DFT results

1. orthorhombic As<sub>8</sub>Ca<sub>4</sub>CuMn<sub>5</sub>Ni<sub>2</sub> in Fmm2: PBEsol volume of the conventional unit cell (Z = 4) 1376 Å³
2. orthorhombic Mo<sub>3</sub>Nb<sub>12</sub>Ta in Amm2: PBEsol volume of the conventional unit cell (Z = 2) 543.4 Å³